Calculated properties

DFT (r2SCAN) gives orthorhombic Ti6CrRu5 [Immm] a Cr atomic magnetic moment μ(Cr) of 1.94 μ_B.